DFT results

## BaHf(BO3)2 (R-3)
DFT (r2SCAN) results
total magnetic moment per atom: 0.00 μB/atom

## CsCu3NiF12 (R-3m)
DFT (r2SCAN) results
remark: the magnetic order is undecided
total magnetic moment per atom: 0.01 μB/atom

## NaAcSiSe₄ (Ama2, #40)
DFT (r2SCAN) results
total magnetic moment per atom: 0.00 μB/atom

## ZrNbSi (I4/mmm, #139)
DFT-PBE results
total magnetic moment per atom: 0.00 μB/atom